DFT results

InHf2NbO8 in P1 by r2SCAN -> magnetic moment 0.00 Bohr magnetons per atom
Y2Pt3Si in P-1, no. 2 by r2SCAN -> magnetic moment 0.00 Bohr magnetons per atom
nickel (Ni) by LDA -> magnetic moment 0.63 Bohr magnetons per atom; vs experiment: saturation moment per atom = 0.604 μB (extrapolated to 0 K)
α-bismuth orthoarsenate by r2SCAN -> magnetic moment 0.00 Bohr magnetons per atom